First-principles data

bütschliite K<sub>2</sub>Ca(CO<sub>3</sub>)<sub>2</sub> | RPBE | heat of formation -1.90 eV per atom
hexagonal Ca<sub>2</sub>Pd<sub>3</sub>Ag [P6<sub>3</sub>/mmc] | r²SCAN | optical dielectric constant (real part, 633 nm) -1.8 | imaginary part of the dielectric function at 633 nm 14